{"formula": "C₂H₁₈CdN₂O₁₂S₂", "sg": "P1̄", "case": "pressure: 1 GPa", "xc": "evGW0@r2SCAN", "computed band gap [eV]": 8.28}
{"formula": "K₂TlYF₆", "sg": "R3", "xc": "r2SCAN+SOC", "r²SCAN energy gap with spin-orbit interaction [eV]": 5.20}